First-principles data

r²SCAN gives trigonal Mg₂CdP₂ in P3̄m1 a net moment m per formula unit of 0.00 μ_B.
r²SCAN predicts that Sm3MgMn4Si4 in P4mm (remark: 4f moments left out) has a total spin moment of 0.00 μB/formula unit.
HSE06 gives CrIn2Se4 in Imma a net moment of 3.64 μB/formula unit.
LDA predicts that tetragonal FePb₄ in P4/mcc (remark: another spin order may be lower) has a magnetic moment of 1.69 μB per formula unit.
r²SCAN+rVV10 gives monoclinic YBiO₄ in C2/c a magnetic moment of 0.00 μB per formula unit.
GGA-PBE predicts that MnSbO4 in I41md has a magnetic moment of 3.93 μB/formula unit.
GGA-PBE predicts that cubic HfIrGe in F4̄3m has a total magnetic moment per formula unit of 0.00 μB.
r²SCAN predicts that Rh3O4 in Fd-3m has a total spin moment per formula unit of 0.00 μB.
r²SCAN gives cubic LiPaO₃ in Pm3̄m a magnetic moment of 0.00 μB per formula unit.
GGA-PBEsol predicts that cubic Ti₄Co₇Al₆ in Im3̄m (remark: another spin order may be lower) has a net magnetisation of 2.35 μB per formula unit.
r²SCAN+U predicts that tetragonal Ni₃MnO₄ in I4/mmm has a total spin moment of 0.00 μB per formula unit.
r²SCAN gives NbZn in Fd-3m a magnetic moment per formula unit of 0.00 μB.